DFT results

According to r2SCAN, 2H-LiTaSe2 has a V/N of 18 Å³ per atom.